Calculated properties

| compound | space group | case | functional | remark | result | experiment |
|---|---|---|---|---|---|---|
| tetragonal Ga2CuIr2FeTi2 | #115 | -0.5% (001) biaxial strain | r2SCAN | - | V/N 13.8 Å³/atom | - |
| FeCrF6 | P312 | - | r2SCAN+U | - | V/N 11.3 Å³/atom | - |
| Sr3GaN3 | R3m | - | r2SCAN | - | average net Bader charge per Sr atom 1.42 e; average net Bader charge per Ga atom 1.27 e; average net Bader charge per N atom -1.84 e | - |
| nickel(IV) oxide | - | S substitutional on O (SO) in a sheet, 1-in-24 replacement | HSE06 | - | theoretical largest eigenvalue gap in the neighborhood of the Fermi level 2.845 eV; theoretical energy gap between occupied and unoccupied states 2.845 eV | - |
| CaZn2WN4 | Pmn21 | - | r2SCAN | - | elastic stiffness C11 225 GPa; elastic stiffness C12 122 GPa; elastic stiffness C13 107 GPa; elastic stiffness C22 165 GPa; elastic stiffness C23 79.8 GPa; elastic stiffness C33 200 GPa | - |
| Pmmn Cu3Sn(100) on P42/mnm TiO2(101) | - | - | r2SCAN+rVV10 | this method failed a lab check: work of separation | interfacial work of separation 0.945 J m-2 | - |
| orthorhombic barium bismuth zinc oxide Ba2BiZnO5 | #36 | - | r2SCAN | - | shortest Zn–O bond length 1.91 Å; shortest Bi–O bond length 2.14 Å; shortest Ba–O bond length 2.62 Å | - |
| FrPaB2O6 | Pmn21 | - | r2SCAN+SOC | - | spin splitting of the valence band 17 meV; valence-band spin-splitting coefficient α 0.14 eV Å; magnitude of the conduction-band spin splitting 6 meV; coefficient α of the linear-in-k spin splitting in the conduction band 0.07 eV Å | - |
| orthorhombic Sc5Ge2Bi2 | #64 | - | r2SCAN with the coupling to phonons | - | electronic specific heat coefficient γ calculated with r2SCAN 16.27 mJ/(mol K²) | - |
| monoclinic lanthanum ruthenium carbide La3RuC4 | #12 | - | r2SCAN | - | shortest C–C bond length 1.32 Å; shortest Ru–C bond length 2.01 Å; shortest La–C bond length 2.58 Å | - |
| orthorhombic Co-Ni-Pt compound Co5NiPt4 | #47 | - | r2SCAN | metallic, and in good metals electrons carry most of the heat | B/G 2.43; speed of sound (longitudinal) 4.89 km s⁻¹; speed of sound (transverse waves) 2.52 km s⁻¹; Debye sound velocity vD 2.82 km s⁻¹; Debye temperature (ΘD) 358 K; κph,min 1.0 W/m·K | - |
| rhombohedral potassium zinc chloride K4ZnCl6 | #167 | - | r2SCAN+rVV10 | - | energy separation between the two highest valence bands 0.00 eV | - |
| tetragonal MgCu2SbS4 | #121 | - | r2SCAN | - | Mg quadrupolar coupling constant CQ (absolute value) 1.93 MHz; highest pure quadrupole resonance frequency of magnesium 0.580 MHz; Sb-site Vzz 2.88 ×10²¹ V/m²; EFG asymmetry parameter η at the Sb site 0.00; Sb quadrupolar coupling constant CQ (absolute value) 37.8 MHz; highest pure quadrupole resonance frequency of antimony 11.3 MHz | - |
| monoclinic magnesium manganese iodide MgMn2I6 | #12 | - | r2SCAN+U+rVV10 | - | Bader volume averaged over Mg sites 6.5 Å^3; Bader volume averaged over Mn sites 13.6 Å^3; Bader volume averaged over I sites 45.5 Å^3 | - |
| monoclinic cesium trichlorochromate(II) | #15 | - | r2SCAN+U+rVV10 | - | Cs-site Vzz 4.51 ×10²¹ V/m²; EFG asymmetry parameter η at the Cs site 0.01; Cs quadrupolar coupling constant CQ (absolute value) 0.374 MHz; highest pure quadrupole resonance frequency of cesium 0.080 MHz; Cr-site Vzz -6.88 ×10²¹ V/m²; EFG asymmetry parameter η at the Cr site 0.37 | - |
| amorphous Al0.8Ca0.2O1.02N0.25 on monolayer MoS2 | - | - | r2SCAN with hybrid band edges | a learned potential made the glass; this method failed its lab check | electron tunneling barrier 2.554 eV; hole tunneling barrier 1.006 eV | - |
| Li2AgSb(110) covered by hexagonal BN(0001) | - | - | r2SCAN+rVV10 | - | interfacial work of separation 0.316 J m-2; shortest nearest-neighbor distance across the interface 2.29 Å; interface dipole Δ -1.23 eV | - |
| orthorhombic Ag-Au-Zn compound Ag3Au8Zn2 | #65 | - | r2SCAN | - | total DOS at the Fermi energy calculated with SOC 0.23 per eV per atom | - |
| rhombohedral Mo2Ni6Sb2O17 | #155 | - | r2SCAN+U+rVV10 | the magnetic order is undecided | largest site-resolved magnetic moment 1.70 Bohr magnetons; μ0M 0.00 T; min(E_non-FM) − EFM -14 meV per magnetic atom | - |
| K3CaHP2O8 | C2/m | holes | r2SCAN+SOC | - | S at carrier concentration 1e+18 cm⁻³ and T = 900 K 843 μV K⁻¹; S at carrier concentration 1e+19 cm⁻³ and T = 900 K 645 μV K⁻¹; S at carrier concentration 1e+20 cm⁻³ and T = 900 K 447 μV K⁻¹; S at carrier concentration 1e+21 cm⁻³ and T = 900 K 254 μV K⁻¹ | - |
| tetragonal Ba-Zn-Sn compound BaZn4Sn3 | #123 | 119Sn Mössbauer effect | r2SCAN | - | ⟨δ⟩ relative to CaSnO3 or SnO2 1.92 mm/s | - |
| NbSiSb | P4/nmm | - | HSE06 | - | wavenumber of the lowest-lying optical phonon at the Brillouin zone centre (negative if imaginary) 113.7 cm⁻¹ | - |
| rhombohedral CaSrS2O8 | #148 | +1.6% axial strain along [0001] at fixed cross-section | HSE06+BSE | - | binding energy E_bind of the lowest momentum-direct exciton 1.147 eV; n(589 nm) with excitonic effects 1.704 | - |
| orthorhombic perovskite strontium hafnium oxide | #62 | - | BEEF-vdW | - | unit-cell edge length a 5.858 Å; cell length b 8.246 Å; cell length c 5.823 Å | a = 4.069 Å (perovskite, on the paper's own axes) |
| rock-salt BaSe | Fm-3m | - | r2SCAN+D4 | - | C33 91.4 GPa; C44 16.4 GPa; C66 16.4 GPa | - |
| monoclinic AlNbO4 | C2/m | - | HSE06 | - | theoretical smallest direct band-gap energy Eg,dir 5.36 eV; theoretical band-gap energy (incl. SOC) 5.12 eV | - |
| tetragonal Nb-Pd-Pt compound NbPd2Pt | #123 | - | MACE-MPA-0 (machine-learned potential) | - | formation energy -0.38 eV/atom | - |
| hexagonal Ru-Cu compound Ru5Cu | #189 | - | PET-MAD-S 1.6 (machine-learned potential) | - | formation energy 0.11 eV/atom | - |
| monoclinic hafnium aluminum germanide Hf2Al3Ge2 | #12 | - | r2SCAN | - | plasma frequency ωp 3.56 eV; root-mean-square Fermi velocity 4.59 ×10⁵ m/s; electrical resistivity times electron MFP 20.3 ×10⁻¹⁶ Ω m²; lowest free-carrier plasma energy 2.83 eV; maximum plasma frequency 4.66 eV; best-axis ρλ 12.7 ×10⁻¹⁶ Ω m² | - |
| tetragonal AcYO2Se | #99 | T = 300 K | r2SCAN | - | κL 13 W/m·K; κ_lat without phonon-isotope scattering 14 W/m·K; polycrystalline lattice thermal conductivity (100 nm grain size) 7.1 W/m·K; thermal diffusivity due to phonons 8.4 mm²/s; volumetric heat capacity at constant volume 1.60 MJ/(m³ K); heat-capacity-weighted mean anharmonic linewidth relative to frequency (%) 1.3 | - |
| cubic potassium bismuth sulfide K3BiS3 | #198 | - | r2SCAN and r2SCAN+rVV10 | - | max. polar LO freq. 320 cm⁻¹ | - |
| tetragonal barium manganese cobalt phosphide BaMnCoP2 | #119 | - | HSE06 | - | theoretical single-spin-channel band gap 1.05 eV | - |